First-principles data

Ir₂ZnB₂ (space group I4/mmm)
functional: PET-OMAD-S+D3(BJ) (machine-learned potential)
unit cell volume: 106.8 Å³
number of atoms in the cell: 10